La8SiAs3Te4 (R-3m, no. 166) was studied in r2SCAN+rVV10, where its absorption cross section per unit volume of a small sphere in water from 400 to 700 nm equals 9.8 μm²/μm³ and its absorption cross section per unit volume of a small sphere in water from 700 to 1350 nm equals 12 μm²/μm³.
Within HSE06, the gallium arsenide (110) (F-43m)/beryllium telluride (110) (F-43m) heterojunction is found to have a valence band lineup (GaAs measured from BeTe) of 0.19 eV.
the Ca-Au-Zn-Sn compound CaAuZn2Sn (Fmm2, no. 42) was studied in PBEsol, where its lattice constant a equals 5.887 Å, its b-axis length equals 5.891 Å, its c-axis length equals 12.02 Å, its ρ_calc equals 7.750 g/cm^3, its ⟨d_NN⟩ equals 2.738 Å and its mean Au–neighbor distance (5 nearest neighbors) equals 2.629 Å.
Within r2SCAN, Y3InC3 (yttrium indium carbide) (Pmma, no. 51) is found to have a per-atom electron population of the occupied C(2p) states of 3.2 and a band center ε_2p − E_F of occupied C states of -3.83 eV.
Within PBEsol, Ba2SbTaO6 (R-3) (at 6 GPa) is found to have an electron band mass of 0.45 m0.
Within r2SCAN, D0c AlPt3 is found to have a shear modulus G of 75.3 GPa, a Young's modulus of 205 GPa, a Poisson ratio (ν) of 0.36, a ρ_calc of 17.2 g/cm^3, a bulk modulus B of 240 GPa and a universal anisotropy index A^U of 0.80. As measured, AlPt3 (phase not stated) has a density of 17.453 g/cm³ (X-ray).
Within HSE06, VCsTeO6 (Ima2, no. 46) is found to have a calculated bandgap of 3.40 eV.
H at an interstitial site (H_{i}) in NaGaO2 (sodium gallium oxide) (Pna2_1, no. 33) was studied in HSE06, where its trap level E_t − E_v (+/−) equals 4.28 eV and its trap depth E_c − E_t (+/−) equals 0.38 eV.
Within r2SCAN+rVV10, RhSe4 (P21/c) is found to have a color coordinate L* of 73, an a* of -4, a CIE b* of 2 and a colour coordinate C* (CIELAB) of 4.
Within r2SCAN, a (110)-oriented surface of Mg-Ag-Sn compound MgAgSn (F-43m, no. 216) (9.1-Å-thick slab) is found to have a density of states within about 0.2 eV of the Fermi energy of 0.559 states/eV per atom.
SrIrGe2 (Cmcm) was studied in r2SCAN, where its hyperbolic bandwidth equals 0.00 eV and its mean imaginary part of the interband dielectric function from 800 to 2500 nm equals 23.
the Sc-Ir-In compound Sc3IrIn2 (Cmmm, no. 65) was studied in r2SCAN, where its enthalpy of formation equals -0.70 eV atom⁻¹.
Within r2SCAN, the Ru-Zn-Sn compound RuZnSn4 (I4/mcm, no. 140) (remark: metallic, and in good metals electrons carry most of the heat) is found to have a B/G ratio of 1.78, a longitudinal sound velocity v_L of 4.34 km/s, a v_t of 2.46 km/s, a mean acoustic wave velocity of 2.74 km/s, a Debye temperature θ_D of 296 K and a minimum phonon thermal conductivity of 0.68 W/m·K.
C20H20Cl2MnN4O2 (P-1) was studied in r2SCAN+rVV10, where its per-atom electron population of the occupied C(2p) states equals 2.6, its normalized first moment of the occupied C 2p projected density of states about the VBM equals -6.09 eV, its per-atom electron population of the occupied O(2p) states equals 5.1, its normalized first moment of the occupied O 2p projected density of states about the VBM equals -5.82 eV, its per-atom electron population of the occupied Cl(3p) states equals 5.7 and its normalized first moment of the occupied Cl 3p projected density of states about the VBM equals -2.65 eV.
Y3Bi5O12 (yttrium bismuth oxide) (I-43m, no. 217) was studied in HSE06, where its high-frequency dielectric constant equals 4.63, its index of refraction (n) equals 2.15, its optical birefringence equals 0.000, its normal-incidence reflectance below the band gap equals 0.133 and its optical polarizability equals 43.3 Å³ per formula unit.
Within r2SCAN+U and HSE06, gamma-MnO2 (C2/m, no. 12) is found to have a total (electronic + ionic) dielectric constant of 16.5. Experiment gives MnO2 (pyrolusite, P42/mnm) a static permittivity of 12.8.